DFT results

CsPd2S3 (space group R-3m, #166); HSE; calculated min. direct gap 1.81 eV; calculated E_g (with SOC) 1.76 eV